DFT results

| Formula | Space group | Method | Result |
|---|---|---|---|
| In₂GaAlP₄ | P3m1 | PET-MAD-S 1.6 (machine-learned potential) | unit cell volume 184.1 Å³; number of formula units Z 1 |
| Ag2CdGeS3Se | Cm | HSE06 | conventional cell volume 384.7 Å³; number of atoms in the cell 16; volume per atom 24.04 Å³ |
| CoPdCu₄Zn₆ | I4/mmm | r2SCAN+rVV10 | conventional cell volume 297.0 Å³; number of formula units Z 2; volume per atom 12.38 Å³ |
| HfZrSn₂O₆ | Pc | r2SCAN+rVV10 | cell volume 277.0 Å³; number of formula units Z 2; volume per atom 13.85 Å³ |
| Y5Sn4 | Pnma | r2SCAN | unit cell volume (36 atoms) 1023 Å³; volume per atom 28.42 Å³ |
| ordered LaRuSi₀.₇₅Ge₀.₂₅ | I4mm | r2SCAN+SOC | cell volume V (24 atoms) 522.5 Å³ |
| fluorite-type cobalt disilicide | Fm3̄m | PW91 | volume of the unit cell 156.3 Å³; number of formula units Z 4; volume per atom 13.03 Å³ |
| PoO(TeO₃) | Pnma | r2SCAN+rVV10 | conventional cell volume (24 atoms) 378.5 Å³ |
| NaUOsO6 | P-31c | r2SCAN | unit cell volume 223.2 Å³; number of formula units Z 2; volume per atom 12.40 Å³ |
| K3Ta(O2)4 | I-42m | HSE06 | cell volume (24 atoms) 374.6 Å³; volume per atom 15.61 Å³ |
| MnSi4 | I4/mmm | PET-OMat-S (machine-learned potential) | unit cell volume 147.6 Å³; number of atoms in the cell 10 |
| VCu5Au6 | Immm | r2SCAN | unit cell volume (Z = 2) 356.9 Å³ |